Calculated properties

Crystal	Space group	System	Theory	Remark	Average electron effective mass [m_0]
TlPuO3	Fd-3m	-	DFT-r2SCAN	-	0.56
RbIrH2Cl8	P-1	-	r2SCAN+rVV10	-	26.00
Hf4SnS6Se4	P3m1	external pressure of 0.5 GPa	rev-vdW-DF2	-	0.51
LiYSe2	P-3m1	-	DFT-r2SCAN	-	0.57
FrMo(SO4)2	P-3	-	r2SCAN+U	-	7.80
AmSn3I8	P3m1	-	r2SCAN+rVV10	-	0.40
RbNaMgCl4	P21/m	-	r2SCAN+rVV10	-	0.43
LuCoGaO4	Cm	-	r2SCAN+rVV10	-	0.39
Fr2AuScBr2Cl4	I4/mmm	-	DFT-r2SCAN	-	0.52
Cd6Te5Se	Cm	-	DFT-r2SCAN	-	0.09
Na2Cr2US6	C2/m	-	DFT-r2SCAN	-	1.20
B5P2AsSb2	P1	-	DFT-r2SCAN	-	0.29
C12H12N2O5S	P-1	-	r2SCAN+rVV10	-	6.10
CaMg2AsBi	P3m1	-	DFT-PBEsol	-	0.08
ordered Rb0.5Na0.5MgP	P4mm	-	r2SCAN+rVV10	-	0.25
ordered Na0.25Li0.75ZnF3	Im-3	-	DFT-r2SCAN	-	0.55
InWO4Cl	C2/m	-	DFT-r2SCAN	-	2.80
AgAlS2	P3m1	sheared by +1.5% between the [1-100] and [0001] axes	TASK	doubtful	0.27
K3TaSeTe3	R3m	-	TASK	-	1.25
ZnN6	C2	at 4 GPa	DFT-PBEsol	doubtful	1.00
CaTiN2	P4/nmm	-	DFT-r2SCAN	-	0.35
NaY(BH4)4	Cmcm	-	DFT-r2SCAN	-	1.30
NiRhNbO6	P42nm	-	r2SCAN+U	-	3.70
CaTeO3	P21	-	DFT-r2SCAN	-	2.20